optPBE-vdW run on YAgSSe(100) surface [P21, No. 4], film thickness 12.5 Å finished: surface energy = 0.61 J m-2
r2SCAN+rVV10 run on B2O3(01−11) (trigonal boria structure) with a Bi(0001) overlayer (remark: this method failed a lab check: a work of adhesion's change between two substrates) finished: ideal work of separation (W_sep) = 0.19 J m-2, work of adhesion (limited to the metal's work of cohesion) = 0.19 J m-2, Young's contact angle = 113 °
r²SCAN run on Na6(AsF6)F6 [P-1, No. 2] finished: energy offset ΔE to the next same-spin valence band = 0.12 eV, splitting between the highest spin-up and highest spin-down valence states = 0.04 eV
GGA-PBEsol run on copper zirconium fluoride (Cu2ZrF8) [I422, No. 97], (101) facet, film thickness 9.4 Å finished: E_vac − E_CBM = 7.50 eV
vdW-DF-cx run on LiCdInTe2Se [P1, No. 1], P1 chemical order, 56% hetero-pairs finished: calculated band gap Eg = 0.92 eV
HSE06+D3(BJ) run on C8H6N2O2Se4 [P-1, No. 2] finished: enthalpy of formation = -0.06 eV per atom
GGA-PBEsol run on CdZn2S2Te [P3m1, No. 156] finished: isotropic shear modulus μ (Hill approximation) = 23.70 GPa, polycrystalline Young's modulus (Hill) = 62.87 GPa, c11 = 96.74 GPa, c12 = 42.72 GPa, c13 = 39.03 GPa
GGA-PBEsol run on LaCoP [I41md], -1.6% biaxial strain in the (001) plane (remark: without LO-TO splitting) finished: maximum zone-center phonon frequency (no LO-TO splitting) = 337 1/cm
r²SCAN run on T′-Sm2CuO4 [I4/mmm, No. 139] finished: minimum Cu–O interatomic distance = 1.95 Å, minimum Sm–O interatomic distance = 2.29 Å
GGA-PBEsol run on Ge2Si3C3 [Pm, No. 6], point defect Ga_Ge (site 2 of 2), 1 of 8 replaced finished: substitution energy = -0.96 eV
r²SCAN run on titanium indium nitride (Ti2In2N) [R-3m, No. 166] finished: enthalpy of formation = -0.93 eV per atom
HSE run on HgCd3Te4 [I-42m], Li on Hg's site finished: acceptor level (0/−1) above Ev = 0.04 eV, acceptor level (0/−1) below Ec = 1.11 eV
r2SCAN+U run on strontium iron ruthenium oxide (Sr8Fe2Ru2O13) [C2/m, No. 12], absolute temperature 600 K finished: median mean free path of heat-carrying phonons = 14 nm, median speed of heat-carrying phonons = 3.0 km/s, thermal-conductivity-weighted median phonon lifetime = 4.5 ps
r²SCAN run on Sr3UO6 [P21/c], (010) surface finished: surface energy = 1.05 J m-2
r2SCAN+rVV10 run on rhombohedral Bi3Se4(0001) on cubic LuMg(110) finished: separation work = 2.85 J m-2, shortest interatomic distance across the interface = 2.49 Å, contact potential = 0.601 eV
r²SCAN run on intermetallic Ca4RuIr2 [C2/m, No. 12] finished: minimum Ru–Ir interatomic distance = 2.45 Å, minimum Ca–Ir interatomic distance = 2.95 Å